Computed values

According to HSE06 with spin-orbit coupling where it matters, over all directions, vaterite-type YBO₃ (#15) (carriers: electrons) has a m_e* of 1.77 mₑ.

According to DFT (PBEsol), CdLa₂MnO₆ (#148) has a m_e* of 1.81 mₑ.

According to r²SCAN+rVV10+SOC, Zr₂Sn₃Se₁₀ (#12) has a m_e* of 0.73 mₑ.

At the r²SCAN+rVV10 level, RbTlSiTe₂S (#12) shows a m_e* of 0.76 mₑ.

According to DFT (r2SCAN), CaAuH₃ (#160) has a m_e* of 0.33 mₑ.

At the HISS level, AuCuBr₆ (#148) shows a m_e* of 0.62 mₑ.

According to r²SCAN+U, VPO₄ (#62) has a m_e* of 8.50 mₑ.

At the r²SCAN+U level, NiSe₂O₅ (#60) shows a m_e* of 1.30 mₑ.

At the r²SCAN+U level, Na₂Co(SeO₄)₂·2H₂O (#2) shows a m_e* of 0.60 mₑ.

According to r²SCAN+rVV10, Ac(NO₃)(OH)₂ (#4) has a m_e* of 7.20 mₑ.

At the DFT (r2SCAN) level, CsTl₃(SeO₃)₂ (#147) shows a m_e* of 1.40 mₑ.

According to r²SCAN+rVV10, Ba₄AsSe₂I (#10) has a m_e* of 0.42 mₑ.

At the DFT (r2SCAN) level, SmSF (P4/nmm) shows a m_e* of 0.40 mₑ.

At the DFT (r2SCAN) level, LiCu₃Ru₂O₆ (#12) shows a m_e* of 7.60 mₑ.

According to HSE06 with spin-orbit coupling where it matters, over all directions, BaLaCuTe₃ (#62) has a m_e* of 0.48 mₑ.

At the DFT-LDA level, ordered GaTe₀.₅Se₀.₅ (#160) shows a m_e* of 0.12 mₑ.

According to r²SCAN+D3(BJ)-ATM, AsSBr (#11) (remark: doubtful) has a m_e* of 0.39 mₑ.

According to BEEF-vdW, CsRbK2I4 (P2/m) has a m_e* of 0.36 mₑ.

At the rVV10 level, LiH₄PCO₃ (#14) shows a m_e* of 0.59 mₑ.

According to r²SCAN+rVV10, RbCeHgTe3 (Cmcm) has a m_e* of 0.31 mₑ.

According to r²SCAN+rVV10, PtC₁₀N₂H₈Br₂Cl₂ (#2) has a m_e* of 4.80 mₑ.

According to AM05, CdAsS2Br (C2/m) has a m_e* of 0.36 mₑ.

According to DFT (r2SCAN), ErOF (R-3m) has a m_e* of 1.40 mₑ.

According to hybrid DFT (HSE06), AgInSe₂O₈ (#12) has a m_e* of 0.42 mₑ.